Calculated properties

With MS-PBEl, we obtain for Hg substituting for Ga in Li8Rh4AlGa3 (P-43m) (1 in 6) an average DOS within approximately ±0.4 eV of the Fermi level of 0.321 states/eV per atom.
With r2SCAN with HSE06 band edges, we obtain for NiBi₂ on a Si(110) substrate (remark: this method failed its lab check) a barrier height Φ_Bn of 0.46 eV and a barrier height Φ_Bp of 0.66 eV.
Calculations on (C6H4O2)(C6I2F4) (P-1) with r2SCAN+rVV10 yield a ΔE_hull of 394 meV/atom, a cohesion energy of 5.09 eV/atom, a calculated density of 2.64 g/cc and a formation energy with SOC of -0.337 eV/atom.
Calculations on Li₂CaMgBr₅Cl (P1) with r2SCAN+D3(BJ) yield a mean electronic dielectric constant ε_∞ of 3.120 and a direction-averaged n(0) of 1.766.
With DFT-r2SCAN, we obtain for BaMgZnIn₂ (I-4m2) a main component V_zz of the EFG tensor at Ba of 4.77 ×10²¹ V/m², a Ba-site field-gradient asymmetry parameter of 0.00, a modulus of the barium nuclear quadrupole coupling e²Qq/h of 27.2 MHz, a highest nuclear quadrupole resonance frequency of barium of 13.6 MHz, a main component V_zz of the EFG tensor at Mg of -0.74 ×10²¹ V/m² and a Mg-site field-gradient asymmetry parameter of 0.00.
With DFT-r2SCAN, we obtain for Pt₂AlCrO₈ (Immm) an intensity reflection coefficient at 450 nm of 24 %, an intensity reflection coefficient at 550 nm of 21 %, an intensity reflection coefficient at 633 nm of 21 % and an intensity reflection coefficient at 650 nm of 20 %.
With DFT-r2SCAN, we obtain for PdAuZn₆ (C2/m) an unscreened Drude plasma frequency ħω_p of 7.40 eV, a minimum unscreened plasma energy over polarizations of 6.65 eV, a lowest plasmon energy ħω_pl of 11.82 eV, a plasmonic FOM (−Re ε/Im ε) at 633 nm of 0.76, a total solar absorptance of an opaque surface of 26 % and a VLT (10 nm film) of 22 %.
Calculations on Nb₃Rh (Pm-3n) with DFT-r2SCAN yield an intensity reflection coefficient at 450 nm of 65 %, an intensity reflection coefficient at 550 nm of 67 %, an intensity reflection coefficient at 633 nm of 65 % and an intensity reflection coefficient at 650 nm of 66 %.
Calculations on Bi25O35(AsO4) (P1) with DFT-r2SCAN yield a Fermi-level DOS projected onto Bi 6s orbitals (per eV per Bi atom) of 0.018, a Fermi-level DOS projected onto Bi 6p orbitals (per eV per Bi atom) of 0.29, a Fermi-level DOS projected onto As 4s orbitals (per eV per As atom) of 0.001, a Fermi-level DOS projected onto As 4p orbitals (per eV per As atom) of 0.004 and a Fermi-level DOS projected onto O 2p orbitals (per eV per O atom) of 0.043.
Calculations on In₆Ga₂Sn (C2/m) with DFT-r2SCAN yield a Ga 4p PDOS per atom integrated over occupied states of 1.8, a normalized first moment of the occupied Ga 4p projected density of states about E_F of -3.90 eV, a Sn 5s PDOS per atom integrated over occupied states of 1.5, a normalized first moment of the occupied Sn 5s projected density of states about E_F of -6.52 eV, a Sn 5p PDOS per atom integrated over occupied states of 2.3 and a normalized first moment of the occupied Sn 5p projected density of states about E_F of -3.05 eV.
With DFT-HSE06, we obtain for a Ta-on-W substitution in tetragonal barium tungstate (remark: further charges may be stable) a transition level (-/+) above E_v of 1.61 eV and a transition level (-/+) below E_c of 4.71 eV.
Calculations on SrVCoAs₂ (I-4m2) with DFT-r2SCAN yield a compression modulus of 65 GPa.
Calculations on a (010)-oriented surface of SrAgCrTe₃ (P2₁/m) (slab thickness = 6.3 Å) with DFT-HSE06 yield a computed E_g of 0.00 eV.
Calculations on C₁₈H₁₈N₈Pd (P-1) with r2SCAN with spin–orbit coupling yield a VB spin splitting of 0.00 meV, an α (VB spin splitting) of 0.00 eV Å, a CB spin splitting of 0.00 meV and a spin-splitting parameter α of the conduction band of 0.00 eV Å.
With optB86b-vdW, we obtain for Rh₃Se₄ (C2/m) a calculated density of 8.07 g/cc, an energy relative to the most stable decomposition products of 42 meV/atom and a density of states at the Fermi level of 0.61 per eV per atom.
With DFT-PBEsol, we obtain for GdRh₃B₂ (P6/mmm) an electron-phonon coupling strength in the minority spin channel of 0.76 and a λ_tr (minority spin) of 0.80.
Calculations on a (130)-oriented surface of Tb₂Rh₃Ga₅ (Ibam) with DFT-r2SCAN yield a work function of 3.91 eV.
With DFT-HSE06, we obtain for Cs₂LiMoCl₆ (R-3m) a computed smallest valence-to-conduction band separation at the same k-point of 3.66 eV.
Calculations on Cs₂TlIrBr₆ (Fm-3m) with DFT-HSE06 yield a computed E_g of 2.74 eV.
Calculations on In₂CrF₄ (I4/mmm) with r2SCAN+U yield an average Bader charge of In of 0.86 e, an average Bader charge of Cr of 1.68 e and an average Bader charge of F of -0.85 e.
With DFT-r2SCAN, we obtain for CaMgSnF6 (P312) a second-order elastic constant C11 of 107 GPa, a second-order elastic constant C12 of 71.2 GPa, a second-order elastic constant C13 of 52.3 GPa, a second-order elastic constant C33 of 61.2 GPa, a second-order elastic constant C44 of 29.5 GPa and a second-order elastic constant C15 of -8.1 GPa.
With DFT-r2SCAN, we obtain for TlNd(SeO4)2 (C2/m) an electron effective mass along [010] of 0.57 m_e, an effective electron mass at 21° to the [10−1] direction of 0.86 m_e and an electron effective mass in a direction tilted 22 degrees from the perpendicular to the ab plane of 1.6 m_e.
With DFT-r2SCAN, we obtain for Li₅ThO₅ (C2/m) a computed E_g of 0.00 eV.
With DFT-r2SCAN, we obtain for KTaAs₂ (I-42d) (+1.6% equibiaxial strain in (001), other strain components zero) a min. optical phonon freq. at Γ (imag. as negative) of 25.43 cm⁻¹.
Calculations on TaPt5Cu2 (I4/mmm) with DFT-r2SCAN yield a volume of 14.5 Å^3/atom.
Calculations on a Si-on-Ge substitution (9-fold site) in LaRh₆Ge₄ (P-6m2) (25% Si-doped) with GAM yield an average DOS within approximately ±0.4 eV of the Fermi level of 0.408 states/eV per atom.
Calculations on the B interstitial in amorphous Zr₂Al₂O₇ (mean across sites) with DFT-r2SCAN (remark: the same calculation in HSE06 failed its lab check; a learned potential made the glass) yield a triple donor level (2+/3+) above E_v of 3.11 eV, a double donor level (+/2+) above E_v of 2.88 eV and a transition level (+/3+) above E_v of 3.00 eV.
With DFT (LDA), we obtain for CuIn5 (P4/mmm) (-4.5% biaxial strain in the (100) plane) a volume of 21.5 Å^3/atom.
Calculations on Sr3Pb(CO3)4 (R32) with r2SCAN shifted to the HSE06 gap with spin–orbit coupling yield a n_∞ of 1.68, an optical permittivity ε_opt of 2.83, a refractive index at a wavelength of 589 nm of 1.71, a birefringence Δn at long wavelengths of 0.155, an optical birefringence at 589 nm of 0.166 and an Abbe value of 37.
Calculations on a (110)-oriented surface of Rb₂Ni₃S₄ (Fmmm) (slab thickness = 7.5 Å) with WC yield a highest spin moment of any atom of 0.582 Bohr magnetons.
With r2SCAN+rVV10, we obtain for Zn₄TeS₃ (R3m) an elastic shear modulus of 32 GPa and an elastic modulus (E) of 83 GPa.
With r2SCAN+U, we obtain for MnSeO3 (P21/c) (at 300 K) a percentage ratio of third-order to harmonic forces under classical thermal sampling of 16, a four-phonon scattering as a percentage of all scattering of heat-carrying phonons of 31 and a percent of lattice heat conduction due to interband phonon tunneling of 49.